r²SCAN gives Y2Rh7P4 in No. 31 an energy above hull of 1 meV/atom, a cohesive energy of 5.71 eV/atom, a states at Fermi level of 0.49 per eV per atom, an unenhanced Sommerfeld coefficient of 14.8 mJ/(mol K²) and a density of 8.49 g/cm³.
r²SCAN predicts that BaSrCa2Pt in No. 123 has an energy above hull of 60 meV/atom, a cohesive energy of 3.19 eV/atom, a states at Fermi level of 0.66 per eV per atom, an unenhanced Sommerfeld coefficient of 7.75 mJ/(mol K²), a density of 4.10 g/cm³ and a formation energy with spin-orbit coupling of -0.431 eV/atom.
r²SCAN gives Ti2FeIr2CuIn2 in No. 115 an energy above hull of 94 meV/atom, a cohesive energy of 5.03 eV/atom, a states at Fermi level of 0.54 per eV per atom, an unenhanced Sommerfeld coefficient of 10.16 mJ/(mol K²), a density of 11.19 g/cm³ and a formation energy with spin-orbit coupling of -0.407 eV/atom.
r²SCAN gives Hf2Au3 in No. 139 an energy above hull of 63 meV/atom, a cohesive energy of 5.14 eV/atom, a states at Fermi level of 0.66 per eV per atom, an unenhanced Sommerfeld coefficient of 7.70 mJ/(mol K²), a density of 16.72 g/cm³ and a formation energy with spin-orbit coupling of -0.574 eV/atom.
r²SCAN predicts that Ti2Ni3Rh3 in No. 47 has an energy above hull of 5 meV/atom, a cohesive energy of 5.54 eV/atom, a states at Fermi level of 0.46 per eV per atom, an unenhanced Sommerfeld coefficient of 8.72 mJ/(mol K²) and a density of 9.41 g/cm³.
r²SCAN gives Zr2Sn in No. 194 an energy above hull of 30 meV/atom, a cohesive energy of 5.41 eV/atom, a states at Fermi level of 0.24 per eV per atom, an unenhanced Sommerfeld coefficient of 1.71 mJ/(mol K²), a density of 7.54 g/cm³ and a formation energy with spin-orbit coupling of -0.534 eV/atom.
r²SCAN predicts that CaZnGe in No. 62 has an energy above hull of 29 meV/atom, a cohesive energy of 3.07 eV/atom, a states at Fermi level of 0.11 per eV per atom, an unenhanced Sommerfeld coefficient of 0.81 mJ/(mol K²) and a density of 4.85 g/cm³.
r2SCAN+rVV10 predicts that Sn3AsTeSe in No. 11 has an energy above hull of 77 meV/atom, a cohesive energy of 3.32 eV/atom, a states at Fermi level of 0.36 per eV per atom, an unenhanced Sommerfeld coefficient of 5.10 mJ/(mol K²), a density of 6.37 g/cm³ and a formation energy with spin-orbit coupling of -0.199 eV/atom.
r²SCAN predicts that Zr6VRu5 in No. 71 has an energy above hull of 4 meV/atom, a cohesive energy of 6.46 eV/atom, a states at Fermi level of 0.34 per eV per atom, an unenhanced Sommerfeld coefficient of 9.6 mJ/(mol K²) and a density of 8.69 g/cm³.
r²SCAN gives BaPdAuZn in R3m an energy above hull of 70 meV/atom, a cohesive energy of 3.38 eV/atom, a states at Fermi level of 0.30 per eV per atom, an unenhanced Sommerfeld coefficient of 2.84 mJ/(mol K²), a density of 8.60 g/cm³ and a formation energy with spin-orbit coupling of -0.623 eV/atom.
r²SCAN gives K3Zn4F12 in No. 229 an energy above hull of 2 meV/atom, a cohesive energy of 3.66 eV/atom, a states at Fermi level of 0.31 per eV per atom, an unenhanced Sommerfeld coefficient of 13.9 mJ/(mol K²) and a density of 3.97 g/cm³.
r²SCAN predicts that Mn2Pd8As in No. 71 has an energy above hull of 63 meV/atom, a cohesive energy of 4.18 eV/atom, a states at Fermi level of 0.32 per eV per atom, an unenhanced Sommerfeld coefficient of 8.1 mJ/(mol K²) and a density of 10.14 g/cm³.
r²SCAN predicts that Mg4PtZn in F-43m has an energy above hull of 39 meV/atom, a cohesive energy of 2.75 eV/atom, a states at Fermi level of 0.35 per eV per atom, an unenhanced Sommerfeld coefficient of 4.98 mJ/(mol K²), a density of 5.26 g/cm³ and a formation energy with spin-orbit coupling of -0.402 eV/atom.
r²SCAN predicts that Y2Ga8Al in No. 123 has an energy above hull of 81 meV/atom, a cohesive energy of 3.49 eV/atom, a states at Fermi level of 0.35 per eV per atom, an unenhanced Sommerfeld coefficient of 9.0 mJ/(mol K²) and a density of 5.98 g/cm³.
r2SCAN+rVV10 gives TlBa5I5 in No. 12 an energy above hull of 23 meV/atom, a cohesive energy of 3.43 eV/atom, a states at Fermi level of 0.21 per eV per atom, an unenhanced Sommerfeld coefficient of 5.4 mJ/(mol K²), a density of 4.83 g/cm³ and a formation energy with spin-orbit coupling of -1.549 eV/atom.
r²SCAN gives Y2IrAuIn4 in No. 38 an energy above hull of 20 meV/atom, a cohesive energy of 4.22 eV/atom, a states at Fermi level of 0.35 per eV per atom, an unenhanced Sommerfeld coefficient of 6.64 mJ/(mol K²), a density of 9.57 g/cm³ and a formation energy with spin-orbit coupling of -0.683 eV/atom.